Calculated properties

With DFT-HSE06, we obtain for As4 Cs3 Li1 Si4 Te4 [R3m] a theoretical band-gap energy of 2.28 eV.